DFT results

## NaCu(IO3)3 (#2)
HSE06 results
maximum absolute local magnetic moment on Cu (atomic-sphere integration): 0.77 μ_B

## AgV6O15 (#8)
HSE06 results
maximum absolute local magnetic moment on V (atomic-sphere integration): 0.35 μ_B

## Ca3Fe2Re2O12 (#1)
HSE06 results
maximum absolute local magnetic moment on Fe (atomic-sphere integration): 3.55 μ_B

## CrH2Br6 (#15)
HSE06 results
maximum absolute local magnetic moment on Cr (atomic-sphere integration): 2.91 μ_B

## C10H12Cl2CuO6 (#15)
HSE06 results
maximum absolute local magnetic moment on Cu (atomic-sphere integration): 0.80 μ_B